{"compound": "NaBaW₂O₆", "space_group": "P4/mmm", "method": "r2SCAN", "bulk modulus [GPa]": 215}
{"compound": "ScInN₂", "space_group": "P3m1", "method": "PBEsol", "energy of formation [eV per atom]": -0.90}
{"compound": "LiBiTe₂", "space_group": "R3̄m", "method": "rev-vdW-DF2", "volume [Å³ per atom]": 29.2}
{"compound": "Yb₂ZrS₄", "space_group": "I4/mmm", "method": "r2SCAN", "volume [Å³ per atom]": 22.5}
{"compound": "HfFeCo₂", "space_group": "Fm3̄m", "method": "r2SCAN", "density [g/cm³]": 10.67, "cohesive energy [eV/atom]": 5.35, "states at Fermi level [per eV per atom]": 0.405}
{"compound": "Ca3O2(OH)2", "space_group": "P63mc", "method": "the Bethe-Salpeter equation (on r²SCAN's bands)", "binding energy of the lowest singlet exciton by the Bethe-Salpeter equation [eV]": 0.671, "height of the first bright exciton above the lowest singlet [meV]": 26, "separation of the lowest singlet from the first that isn't dark [meV]": 26, "total oscillator strength of the first bright exciton [per nm³]": 7.06, "best-polarised oscillator strength of the first bright exciton [per nm³]": 10.6, "height of the lowest singlet exciton above the lowest triplet [meV]": 84.6}
{"compound": "Ga₂ZrBr₆", "space_group": "P2₁/c", "method": "r²SCAN+rVV10", "density [g/cm³]": 4.34, "cohesive energy [eV/atom]": 3.46}
{"compound": "Cs₂AuAlF₆", "space_group": "I4/mmm", "method": "HSE06", "theoretical band gap [eV]": 4.74}
{"compound": "Ca₂NiAs", "space_group": "Amm2", "method": "r2SCAN", "volume [Å³ per atom]": 23.0}
{"compound": "lanthanum carbonate fluoride (La(CO₃)F)", "space_group": "P6̄2m", "method": "r2SCAN", "density [g/cm³]": 4.84, "cohesive energy [eV/atom]": 6.42}
{"compound": "kieserite-type NiSeO₄·H₂O", "method": "r²SCAN+U", "density [g/cm³]": 3.91, "energy above competing phases [meV/atom]": -34, "observed": "density 3.932 g/cm³ (298 K, X-ray density, X-ray powder diffraction)"}
{"compound": "cubic caesium antimonide", "method": "HSE06", "electronic permittivity": 6.41, "lowest optical vibration at Γ [cm⁻¹]": 37, "highest vibration at Γ, with the longitudinal shift [cm⁻¹]": 86}
{"compound": "barium ditelluride (BaTe₂)", "space_group": "I4/mcm", "system": "+1% (001) biaxial strain", "method": "r2SCAN", "lowest optical phonon at the zone centre (negative if imaginary) [cm⁻¹]": 22.13}
{"compound": "Mo₃ReS₈", "space_group": "Imm2", "system": "+1% (010) biaxial strain", "method": "PBEsol", "density of states within about 0.4 eV of the Fermi level [states/eV per atom]": 0.251}
{"compound": "HfTiN₂", "space_group": "P6̄m2", "system": "at the lattice parameters of HfZrN₂", "method": "LDA", "density of states within about 0.2 eV of the Fermi level [states/eV per atom]": 0.311}
{"compound": "MgZnSe₂", "space_group": "R3̄m", "system": "+1% (0001) biaxial strain", "method": "PBEsol on HSE06 bands + spin-orbit coupling", "electron mobility at 300 K (mean over directions) [cm²/(V s)]": 163.0, "electron mobility at 300 K (in the strained plane, on average) [cm²/(V s)]": 164.0, "electron mobility at 300 K (normal to the strained plane) [cm²/(V s)]": 160.9, "hole mobility at 300 K (mean over directions) [cm²/(V s)]": 13.62, "hole mobility at 300 K (in the strained plane, on average) [cm²/(V s)]": 9.055, "hole mobility at 300 K (normal to the strained plane) [cm²/(V s)]": 22.75}